1. RbBiGeS4 [P21/c, no. 14]: r2SCAN+D3 formation enthalpy -0.77 eV/atom